First-principles data

When Ti₂Fe₄Ga₃ (No. 164) is calculated with r²SCAN, the magnetic moment is 0.00 μB/formula unit. When AgFeO(SeO₃) (No. 62) is calculated with r2SCAN+U+rVV10, the magnetic moment is 0.00 μB/formula unit.